Formula & Space group & Method & Absorption of a small sphere in water (400 to 700 nm) [μm²/μm³] & Absorption of a small sphere in water (700 to 1350 nm) [μm²/μm³] \\
\hline
CuPdS$_{2}$ & Pmna & r²SCAN & 15 & 5.8 \\
Mg$_{4}$In$_{2}$Sn$_{3}$ & P-1 & r²SCAN & 6.2 & 1.7 \\
orthorhombic TbPdAl & - & r²SCAN & 20 & 4.5 \\
Hf$_{4}$C$_{2}$SbTe & P-6m2 & r²SCAN & 19 & 5.5 \\
ordered Ba$_{0.5}$Sr$_{0.5}$AlSi & P-3m1 & r²SCAN & 10 & 11 \\
Y$_{3}$Cu$_{8}$Al$_{3}$ & Immm & r²SCAN & 21 & 3.7 \\
Mg$_{2}$RhIr$_{2}$Zn$_{5}$ & P4/mbm & r²SCAN & 18 & 7.2 \\
LaRh$_{6}$Sb$_{4}$ & P-6m2 & r²SCAN & 14 & 4.8 \\
Hf3Zr3TiN8 & R-3m & r²SCAN & 32 & 7.7 \\
HfZr$_{2}$C$_{2}$ & C2/c & r²SCAN & 16 & 7.4 \\
Sc6Si2SbSe3 & C2/m & r²SCAN & 16 & 5.3 \\
Nb$_{12}$PtZn$_{3}$ & Pmmm & r²SCAN & 11 & 3.4 \\
Cu7As & Pmmn & r²SCAN+rVV10 & 24 & 2.2 \\
CaLaNiSi & R3m & r²SCAN+rVV10 & 27 & 7.6 \\
Ho$_{4}$Sb$_{3}$ & I-43d & r²SCAN+rVV10 & 15 & 9.2 \\
Hf$_{6}$RhTe$_{2}$ & P-62m & r²SCAN & 13 & 3.9 \\